First-principles data

DFT (r2SCAN) gives BeGeAs2 [I-42d] a formation energy per atom of -0.2 eV atom⁻¹.

DFT (r2SCAN) predicts that Fr2RbCuF6 [Fm-3m, #225] has a formation energy per atom of -2.5 eV atom⁻¹.

DFT (r2SCAN) gives Co2Ni2Ir [C2/m, #12] a formation energy per atom of 0.0 eV atom⁻¹.

optB88-vdW predicts that AlB2-type YB2 has a formation energy per atom of -0.6 eV atom⁻¹.

DFT (PBEsol) gives KHg2F5 [Immm] a formation energy per atom of -1.7 eV atom⁻¹.

DFT (r2SCAN) gives AuBiAs [P3m1, #156] a formation energy per atom of 0.1 eV atom⁻¹.

DFT (r2SCAN) gives TaOsSb [F-43m, #216] a formation energy per atom of -0.3 eV atom⁻¹.

rSCAN predicts that BaBiO3 [Fm-3m, #225] (remark: doubtful: it includes the strain energy of another functional's geometry) has a formation energy per atom of -2.0 eV atom⁻¹.